Simulation summary

- ordered Cd$_{0.6}$Mg$_{0.4}$Te (I$\bar{4}$m2): PET-OMAD-S (machine-learned potential) cell volume V 677.5 Å³, number of atoms in the cell 20, volume per atom 33.88 Å³
- CoIn$_3$ (P4$_2$/mnm): DFT (PBEsol) conventional cell volume 319.7 Å³, number of atoms in the cell 16, volume per atom 19.98 Å³